Calculated properties

1. Cu12Pd3Ni [No. 123]: r2SCAN ε″ (interband, 0.5 eV) 16, ε″ (interband, 0.75 eV) 20, ε″ (interband, 1 eV) 25, ε″ (interband, 1.25 eV) 25, ε″ (interband, 1.5 eV) 23, ε″ (interband, 2 eV) 16
2. Cu2KRb3Sb2 [No. 6]: HSE06 theoretical minimum direct band gap 1.852 eV